Simulation summary

Sr2Pt5Si3 [#72] | r²SCAN | energy above the convex hull: 19 meV atom⁻¹ | atomization energy per atom: 5.57 eV/atom | N(E_F): 0.36 per eV per atom | Sommerfeld parameter γ from the bare DOS at E_F: 8.5 mJ/(mol K²) | crystal density: 10.86 g cm⁻³ | formation energy per atom including spin-orbit coupling: -0.946 eV/atom
Ra2Mn3Bi2O2 [#139] | r²SCAN | energy above the convex hull: 54 meV atom⁻¹ | atomization energy per atom: 3.82 eV/atom | N(E_F): 0.02 per eV per atom | Sommerfeld parameter γ from the bare DOS at E_F: 0.54 mJ/(mol K²) | crystal density: 8.19 g cm⁻³ | formation energy per atom including spin-orbit coupling: -1.267 eV/atom
La2CuZn3Ge4 [#115] | r²SCAN | energy above the convex hull: 22 meV atom⁻¹ | atomization energy per atom: 3.70 eV/atom | N(E_F): 0.21 per eV per atom | Sommerfeld parameter γ from the bare DOS at E_F: 5.0 mJ/(mol K²) | crystal density: 7.11 g cm⁻³
La2NiPt3Sn4 [P-4m2] | r²SCAN | energy above the convex hull: 19 meV atom⁻¹ | atomization energy per atom: 5.14 eV/atom | N(E_F): 0.57 per eV per atom | Sommerfeld parameter γ from the bare DOS at E_F: 13.5 mJ/(mol K²) | crystal density: 10.41 g cm⁻³ | formation energy per atom including spin-orbit coupling: -0.861 eV/atom
Yb2Ru3Ga10 [P4/mbm] | r²SCAN | energy above the convex hull: 14 meV atom⁻¹ | atomization energy per atom: 3.94 eV/atom | N(E_F): 0.71 per eV per atom | Sommerfeld parameter γ from the bare DOS at E_F: 25.2 mJ/(mol K²) | crystal density: 9.05 g cm⁻³ | formation energy per atom including spin-orbit coupling: -0.527 eV/atom
CaZrIr2 [P4/mmm] | r²SCAN | energy above the convex hull: 11 meV atom⁻¹ | atomization energy per atom: 6.22 eV/atom | N(E_F): 0.31 per eV per atom | Sommerfeld parameter γ from the bare DOS at E_F: 2.92 mJ/(mol K²) | crystal density: 11.37 g cm⁻³ | formation energy per atom including spin-orbit coupling: -0.693 eV/atom
SrLaGa3 [#63] | r²SCAN | energy above the convex hull: 11 meV atom⁻¹ | atomization energy per atom: 3.53 eV/atom | N(E_F): 0.51 per eV per atom | Sommerfeld parameter γ from the bare DOS at E_F: 6.05 mJ/(mol K²) | crystal density: 5.42 g cm⁻³
Pd4Au2Ga [P1] | r²SCAN | energy above the convex hull: 44 meV atom⁻¹ | atomization energy per atom: 4.02 eV/atom | N(E_F): 0.33 per eV per atom | Sommerfeld parameter γ from the bare DOS at E_F: 5.46 mJ/(mol K²) | crystal density: 13.48 g cm⁻³ | formation energy per atom including spin-orbit coupling: -0.299 eV/atom
Fe6RhSi [#123] | r²SCAN | energy above the convex hull: 106 meV atom⁻¹ | atomization energy per atom: 4.89 eV/atom | N(E_F): 0.70 per eV per atom | Sommerfeld parameter γ from the bare DOS at E_F: 13.12 mJ/(mol K²) | crystal density: 8.01 g cm⁻³
CaPdPtGa5 [#44] | r²SCAN | energy above the convex hull: 58 meV atom⁻¹ | atomization energy per atom: 3.86 eV/atom | N(E_F): 0.25 per eV per atom | Sommerfeld parameter γ from the bare DOS at E_F: 4.80 mJ/(mol K²) | crystal density: 7.92 g cm⁻³ | formation energy per atom including spin-orbit coupling: -0.594 eV/atom
TiMo8 [#12] | r²SCAN | energy above the convex hull: 0.0 meV atom⁻¹ | atomization energy per atom: 5.61 eV/atom | N(E_F): 0.53 per eV per atom | Sommerfeld parameter γ from the bare DOS at E_F: 11.16 mJ/(mol K²) | crystal density: 9.63 g cm⁻³
CsTc(PO4)2 [R-3] | r²SCAN | energy above the convex hull: 25 meV atom⁻¹ | atomization energy per atom: 5.19 eV/atom | N(E_F): 0.17 per eV per atom | Sommerfeld parameter γ from the bare DOS at E_F: 4.8 mJ/(mol K²) | crystal density: 3.71 g cm⁻³
BaLaMg2 [P4/mmm] | r²SCAN | energy above the convex hull: 39 meV atom⁻¹ | atomization energy per atom: 2.42 eV/atom | N(E_F): 0.81 per eV per atom | Sommerfeld parameter γ from the bare DOS at E_F: 7.64 mJ/(mol K²) | crystal density: 3.69 g cm⁻³
Zr2Ni3As3 [#62] | r²SCAN | energy above the convex hull: 0.0 meV atom⁻¹ | atomization energy per atom: 5.10 eV/atom | N(E_F): 0.51 per eV per atom | Sommerfeld parameter γ from the bare DOS at E_F: 9.60 mJ/(mol K²) | crystal density: 7.88 g cm⁻³
Zr6CuIn2 [P-62m] | r²SCAN | energy above the convex hull: 62 meV atom⁻¹ | atomization energy per atom: 4.99 eV/atom | N(E_F): 1.04 per eV per atom | Sommerfeld parameter γ from the bare DOS at E_F: 22.14 mJ/(mol K²) | crystal density: 7.09 g cm⁻³
Pa2NiC2 [I4/mmm] | r²SCAN | energy above the convex hull: 0.0 meV atom⁻¹ | atomization energy per atom: 7.08 eV/atom | N(E_F): 0.46 per eV per atom | Sommerfeld parameter γ from the bare DOS at E_F: 5.40 mJ/(mol K²) | crystal density: 11.79 g cm⁻³ | formation energy per atom including spin-orbit coupling: -0.583 eV/atom
CrRhPt4 [#70] | r²SCAN | energy above the convex hull: 25 meV atom⁻¹ | atomization energy per atom: 5.48 eV/atom | N(E_F): 1.38 per eV per atom | Sommerfeld parameter γ from the bare DOS at E_F: 19.50 mJ/(mol K²) | crystal density: 17.57 g cm⁻³ | formation energy per atom including spin-orbit coupling: -0.203 eV/atom
Ca2Ge2Sb [#127] | r²SCAN+rVV10 | energy above the convex hull: 109 meV atom⁻¹ | atomization energy per atom: 3.75 eV/atom | N(E_F): 0.22 per eV per atom | Sommerfeld parameter γ from the bare DOS at E_F: 2.60 mJ/(mol K²) | crystal density: 4.69 g cm⁻³ | formation energy per atom including spin-orbit coupling: -0.684 eV/atom
Ca5Ni17Ge8 [#38] | r²SCAN | energy above the convex hull: 0.0 meV atom⁻¹ | atomization energy per atom: 4.44 eV/atom | N(E_F): 0.54 per eV per atom | Sommerfeld parameter γ from the bare DOS at E_F: 37.8 mJ/(mol K²) | crystal density: 6.64 g cm⁻³
NbNiP [#62] | r²SCAN | energy above the convex hull: 0.0 meV atom⁻¹ | atomization energy per atom: 5.74 eV/atom | N(E_F): 0.17 per eV per atom | Sommerfeld parameter γ from the bare DOS at E_F: 1.23 mJ/(mol K²) | crystal density: 7.86 g cm⁻³
Sc4InSiN2 [#187] | r²SCAN | energy above the convex hull: 108 meV atom⁻¹ | atomization energy per atom: 5.44 eV/atom | N(E_F): 0.42 per eV per atom | Sommerfeld parameter γ from the bare DOS at E_F: 7.92 mJ/(mol K²) | crystal density: 4.53 g cm⁻³
Y4MgAg3 [#47] | r²SCAN | energy above the convex hull: 13 meV atom⁻¹ | atomization energy per atom: 3.61 eV/atom | N(E_F): 0.70 per eV per atom | Sommerfeld parameter γ from the bare DOS at E_F: 13.12 mJ/(mol K²) | crystal density: 5.93 g cm⁻³
Zr2Cr4Fe3C3 [#15] | r²SCAN | energy above the convex hull: 141 meV atom⁻¹ | atomization energy per atom: 5.37 eV/atom | N(E_F): 0.51 per eV per atom | Sommerfeld parameter γ from the bare DOS at E_F: 14.4 mJ/(mol K²) | crystal density: 6.90 g cm⁻³
MgRh2In2 [Imma] | r²SCAN | energy above the convex hull: 11 meV atom⁻¹ | atomization energy per atom: 4.00 eV/atom | N(E_F): 0.28 per eV per atom | Sommerfeld parameter γ from the bare DOS at E_F: 3.35 mJ/(mol K²) | crystal density: 8.13 g cm⁻³